Calculated properties

* Ba1 Bi1 Na1 O6 Ti1 (F$\bar{4}$3m, no. 216), +1% (001) biaxial strain: HSE06 hybrid DFT energy relative to the unstrained cell 2.469 meV/atom, mean in-plane stress, positive in tension 3.208 GPa